SrCoP [P4/nmm] / r2SCAN+rVV10 / width of hyperbolic range 0.00 eV / mean interband ε2 from 800 to 2500 nm 28